DFT results

## Ni₃AuIn₅Sn₃ (space group Cm)
hybrid DFT (HSE06) results
average volume per atom: 20.6 Å3/atom

## C₁₆H₃₂N₄O₈S₂ (space group P1̄)
r2SCAN+rVV10 results
average volume per atom: 8.5 Å3/atom

## CrHfNSe₂ (space group C2/m)
r2SCAN+rVV10 results
average volume per atom: 17.4 Å3/atom

## CuNiPtO₄ (space group Imma)
r2SCAN+U results
average volume per atom: 10.9 Å3/atom